{"formula": "Ba5Pd2Sn", "sg": "I4/mcm", "xc": "DFT (r2SCAN)", "D(E_F) with spin-orbit interaction [per eV per atom]": 0.79}
{"formula": "Ta2NiRh", "sg": "I4/mmm, tetragonal", "xc": "DFT (r2SCAN)", "D(E_F) with spin-orbit interaction [per eV per atom]": 0.70, "cohesive energy per atom with spin-orbit coupling (SOC) [eV atom⁻¹]": 6.53}